Compound	Space group	System	Theory	Result	measured
B2 ZrRu	-	-	GGA-PBEsol	DOS near EF (about ±0.4 eV) 0.376 states/eV per atom; polycrystalline shear modulus in the Voigt-Reuss-Hill approximation 84.26 GPa; VRH Young's modulus 221.6 GPa; C11 354.8 GPa; C12 121.8 GPa; C44 67.68 GPa	-
orthorhombic Ta₂NbN₃S₃	Pmmn	-	G0W0 with spin-orbit coupling	computed energy band gap 1.3 eV	-
NaCuO2	C2/m	-	HSE	computed direct band gap 2.92 eV	-
tetragonal ThCuPO	P4/nmm	-	HSE	calculated density 9.07 g cm⁻³; energy relative to competing phases -55 meV per atom	-
rhombohedral lutetium gallium oxide (Lu₃GaO₆)	R3̄	-	r²SCAN	mh* along the heaviest direction 3.75 m_e; separation ΔE between the top valence band and the next lower band at the hole band edge 0.21 eV; minimum energy separation to the next conduction band for states near the CBM 1.14 eV; minimum splitting between the top two valence bands near the VBM 0.00 eV; energy of the lowest opposite-spin conduction state above the conduction band minimum 0.00 eV; abs(Ev↑ − Ev↓) 0.00 eV	-
AgBiSbAs5P8	Pnma	-	r²SCAN	formation enthalpy 0.0 eV atom⁻¹	-
monoclinic cesium rhenium bromide (CsReBr₄)	C2/c	-	r2SCAN+rVV10	formation enthalpy -0.8 eV atom⁻¹	Cs2Re2Br8 (phase not stated): formation enthalpy -1171 kJ/mol (from heat of oxidation in aqueous bromate, solution calorimetry)
hexagonal NbP (niobium monophosphide)	P6₃/mmc	without spin polarization	GGA-PBE	formation enthalpy -1.0 eV atom⁻¹	-